Computed values

Q: What does r²SCAN give for V3SeS3 [No. 8]?
A: The unit cell volume is 240.5 Å³, the number of formula units Z is 2 and the volume per atom is 17.18 Å³.

Q: What does MACE-MPA-0 (machine-learned potential) give for CaPbNb2O6 [No. 123]?
A: The unit cell volume is 134.8 Å³ and the number of atoms in the cell is 10.

Q: What does r²SCAN give for In4As3Sb [Amm2]?
A: The volume of the conventional unit cell (16 atoms) is 482.9 Å³.

Task: estimate the PET-OMat-S+D3(BJ) (machine-learned potential) result for Cd4Hg2MgZnTe8 [P1].
Answer: volume of the unit cell 539.2 Å³ and number of formula units Z 1

Q: What does PET-OMat-S (machine-learned potential) give for ZnMn2O4 (zinc manganite) [No. 141] (remark: not the ground state)?
A: The cell volume (28 atoms) is 317.5 Å³.

Q: What does GGA-PBE give for cubic Laves phase MgZn2?
A: The unit cell volume (Z = 8) is 401.1 Å³.

Task: estimate the PET-OMat-S (machine-learned potential) result for RuNi2 [Fm-3m].
Answer: cell volume V (12 atoms) 175.0 Å³

Q: What does HSE give for Rb3CuI2 [No. 71]?
A: The volume of the conventional unit cell (Z = 2) is 607.4 Å³.